Calculated properties

Within r2SCAN meta-GGA, LaScPt2Al (I-4m2) is found to have a lanthanum 5d density of states at the Fermi energy per eV per lanthanum atom of 1.04, a lanthanum 4f density of states at the Fermi energy per eV per lanthanum atom of 0.13, a scandium 3d density of states at the Fermi energy per eV per scandium atom of 1.01, a platinum 5d density of states at the Fermi energy per eV per platinum atom of 0.25 and an aluminum 3p density of states at the Fermi energy per eV per aluminum atom of 0.78.